Calculated properties

Within r²SCAN, Ag18RhN6Se5O18 (space group P1) is found to have a total spin moment of 0.00 μB per formula unit.